Calculated properties

At the r2SCAN+rVV10 level, non-crystalline silicon boron oxide (B/(Si+B) = 0.38) (remark: a learned potential made the glass) shows a longitudinal sound speed c_L of 5.05 km/s and a transverse acoustic velocity of 3.00 km/s.